Computed values

* GaCd2CuTe4 (I-4), light: lamp, lifetime: 1, gap: HSE06, bands: semilocal: HSE06, with r²SCAN's spin-orbit correction calculated band gap in the cell 1.07 eV
* Sn2CdBeP4 (I-4): HSE06, with r²SCAN's spin-orbit correction calculated band gap in the cell 1.58 eV